PET-OMAD-S (machine-learned potential) run on InScN2 (P3m1) finished: unit cell volume = 59.07 Å³, number of formula units Z = 1
HSE06 run on Ta6O (C2/m) finished: unit cell volume = 227.4 Å³, number of atoms in the cell = 14
r2SCAN run on Zr5Mn5Si5H3 (Pmmn) finished: unit cell volume (Z = 2) = 481.0 Å³
PET-OMAD-S (machine-learned potential) run on InGaF6 (R-3) finished: unit cell volume (hexagonal axes) = 321.1 Å³, number of atoms in the cell = 24, volume per atom = 13.38 Å³
PET-MAD-S 1.6 (machine-learned potential) run on Be2Ag4SiGeTe8 (Amm2) finished: unit cell volume = 913.7 Å³, number of formula units Z = 2
PBE run on MgW2 (Fd-3m) finished: unit cell volume = 439.0 Å³, number of formula units Z = 8
rev-vdW-DF2 run on AuCuBi2O2S2 (P-4m2) finished: unit cell volume = 136.1 Å³, number of atoms in the cell = 8, volume per atom = 17.02 Å³
SevenNet-0 (machine-learned potential) run on KNaP2O6 (R3) finished: unit cell volume (hexagonal axes) = 314.7 Å³, number of formula units Z = 3